{"compound": "Cs3BiSb2O6", "space_group": "P-3m1, no. 164", "method": "r2SCAN shifted to the HSE06 gap", "refractive index at 589 nm (across c)": 2.28, "refractive index at 589 nm (along c)": 2.11}